evGW0@r2SCAN run on HfSi3C4 (space group No. 38), ordered variant in Amm2 finished: calculated band gap = 1.56 eV